Simulation summary

1. alpha-Ga2O3, Nb dopant on a Ga site, site fraction 1/16: PBEsol (remark: doubtful: the moment doesn't fit the electron count, so bands are partly filled on this k-mesh) theoretical widest DOS gap near the Fermi level E_F 2.689 eV, theoretical gap between the highest occupied and lowest unoccupied levels 0.000 eV [expt.: undoped Ga2O3 (α, corundum, R-3c): band gap 5.1 eV]
2. 2H delafossite CuAlO2: vdW-DF-C09 theoretical widest DOS gap near the Fermi level E_F 2.022 eV, theoretical gap between the highest occupied and lowest unoccupied levels 2.022 eV
3. In4P3Sb (space group P1), neutral Sb-on-P antisite (site 1 of 3), 32-atom cell: GW (G0W0 from r2SCAN) theoretical widest DOS gap near the Fermi level E_F 0.493 eV, theoretical gap between the highest occupied and lowest unoccupied levels 0.493 eV
4. monoclinic cesium lead zinc sulfide (Cs2PbZn2S4) (space group C2/m), Cl dopant on a S site (3-fold site), site fraction 1/12: HSE06 theoretical widest DOS gap near the Fermi level E_F 1.796 eV, theoretical gap between the highest occupied and lowest unoccupied levels 0.000 eV
5. monoclinic ordered In0.75Ga0.125Al0.125N (space group Cm): PBEsol theoretical widest DOS gap near the Fermi level E_F 0.220 eV, theoretical gap between the highest occupied and lowest unoccupied levels 0.220 eV
6. orthorhombic ordered In0.6Al0.4P0.2As0.8 (space group Imm2), Sn dopant on an As site (site 4 of 4), site fraction 1/20: HSE06 theoretical widest DOS gap near the Fermi level E_F 0.759 eV, largest local magnetic moment (spin contribution) 0.144 μB
7. Ga6AlAs7 (space group R3): r2SCAN+rVV10 theoretical widest DOS gap near the Fermi level E_F 1.181 eV, theoretical gap between the highest occupied and lowest unoccupied levels 1.181 eV
8. hexagonal LaHBr2 (space group P6_3/mmc), neutral vacancy on the La sublattice, cell size N_atoms = 32: TPSSh theoretical widest DOS gap near the Fermi level E_F 1.990 eV, theoretical gap between the highest occupied and lowest unoccupied levels 1.990 eV, M_tot per cell 1 μB, largest local magnetic moment (spin contribution) 0.229 μB
9. In2ZrF6 (space group C2/m): r2SCAN theoretical widest DOS gap near the Fermi level E_F 2.938 eV, theoretical gap between the highest occupied and lowest unoccupied levels 2.938 eV
10. monoclinic ordered In0.125Al0.875P0.125As0.875 (space group Cm), neutral P antisite on the As site (site 2 of 5), cell size N_atoms = 32: HSE06 theoretical widest DOS gap near the Fermi level E_F 2.022 eV, theoretical gap between the highest occupied and lowest unoccupied levels 2.022 eV
11. orthorhombic Li5NBr2 (space group Immm), neutral Br interstitial, cell size N_atoms = 40: HSE06 (remark: doubtful) theoretical widest DOS gap near the Fermi level E_F 1.609 eV
12. orthorhombic Ba4B2N4O (space group Cmce), Rb dopant on a Ba site (10-fold site), site fraction 1/16: HSE06 theoretical widest DOS gap near the Fermi level E_F 3.994 eV, theoretical gap between the highest occupied and lowest unoccupied levels 0.000 eV